Simulation summary

Task: estimate the r²SCAN+SOC result for C₄H₅BK₂O₇ (space group No. 19).
Answer: SOC-induced valence-band spin splitting 0.00 meV and conduction-band spin splitting 0.00 meV

Task: estimate the r²SCAN+SOC result for CaBeSi₂O₆ (space group No. 15).
Answer: SOC-induced valence-band spin splitting 0.00 meV, valence-band spin-splitting coefficient α 0.00 eV Å, conduction-band spin splitting 0.00 meV and conduction band spin splitting parameter α_c 0.00 eV Å

Task: estimate the r²SCAN+SOC result for SrGaO₂Cl (space group No. 12).
Answer: SOC-induced valence-band spin splitting 0.00 meV, valence-band spin-splitting coefficient α 0.00 eV Å, conduction-band spin splitting 0.00 meV and conduction band spin splitting parameter α_c 0.00 eV Å

Task: estimate the r²SCAN+SOC result for KNaMg₂Sb₂ (space group No. 99).
Answer: SOC-induced valence-band spin splitting 0.00 meV, conduction-band spin splitting 4 meV and conduction band spin splitting parameter α_c 0.15 eV Å

Task: estimate the r²SCAN+SOC result for Ba₃TeS₂ (space group No. 164).
Answer: SOC-induced valence-band spin splitting 0.00 meV, valence-band spin-splitting coefficient α 0.00 eV Å, conduction-band spin splitting 0.00 meV and conduction band spin splitting parameter α_c 0.00 eV Å

Q: What does r²SCAN+SOC give for C₅H₆Br₂N₂O₂ (space group No. 62)?
A: The SOC-induced valence-band spin splitting is 0.00 meV, the valence-band spin-splitting coefficient α is 0.00 eV Å, the conduction-band spin splitting is 0.00 meV and the conduction band spin splitting parameter α_c is 0.00 eV Å.

Q: What does r²SCAN+SOC give for BaAg₂TiSe₃S (space group No. 1)?
A: The SOC-induced valence-band spin splitting is 0.00 meV, the valence-band spin-splitting coefficient α is 0.10 eV Å and the conduction-band spin splitting is 2 meV.

Q: What does r²SCAN+SOC give for BiGaO3 (space group P4mm)?
A: The SOC-induced valence-band spin splitting is 15 meV, the valence-band spin-splitting coefficient α is 0.32 eV Å, the conduction-band spin splitting is 0.00 meV and the conduction band spin splitting parameter α_c is 0.15 eV Å.